| Crystal | Symmetry | Theory | Remark | Result |
|---|---|---|---|---|
| tetragonal WCaSr2O6 | I4/m | r²SCAN+rVV10 | - | total spin moment 0.00 μB per formula unit |
| tetragonal Ga2Fe3Li3Se8 | P-4 | DFT (r2SCAN) | the magnetic order is undecided | total magnetic moment per formula unit 5.00 μB |
| cubic Ir2TiLi | Fm-3m | DFT (r2SCAN) | - | net magnetic moment per formula unit 0.00 μB |
| β-MnTe2O5 | - | r²SCAN+U | - | total magnetic moment 0.00 μB/formula unit |
| rhombohedral Ga2Ti4C3 | R-3m | DFT (r2SCAN) | - | total magnetic moment 0.00 μB/formula unit |
| Mg3Ag4In | R-3m | r²SCAN+rVV10 | - | magnetic moment 0.00 μB per formula unit |
| cubic FeZrSr2O6 | Fm-3m | LDA+U | other calculations of this phase find no net moment | magnetic moment 4.0 μB per formula unit |
| cubic Co3Hf | Pm-3m | DFT (r2SCAN) | - | magnetic moment per formula unit 2.8 μB |
| gamma-copper iodide | F-43m | HSE06+D3 | - | total magnetic moment 0.00 μB per formula unit |
| monoclinic ZnCu2GeTeSe3 | Cm | r²SCAN+rVV10 | - | magnetic moment per formula unit 0.00 μB |
| orthorhombic FeNi3 | Pmmn | DFT (r2SCAN) | - | total spin moment 5.08 μB/formula unit |
| trigonal ZnBi2O6 | P-31m | r²SCAN+rVV10 | - | total magnetic moment 0.00 μB per formula unit |